First-principles data

Cu₂GeS₂Se₂Zn (space group No. 31) / harmonic phonons in HSE06 (as a correction to r²SCAN's) / vibrational entropy at 298 K by HSE06 267.2 J/(mol K) / harmonic heat capacity at 298 K by HSE06 184.8 J/(mol K) / ratio of the lowest phonon gap's upper edge to its lower (1 if there is no gap) by HSE06 1.15 / highest phonon at Γ without the LO shift by HSE06 381 cm⁻¹ / most imaginary phonon (negative, or 0 if there is none) by HSE06 0 cm⁻¹ / lowest optical phonon at Γ (negative if imaginary) by HSE06 58 cm⁻¹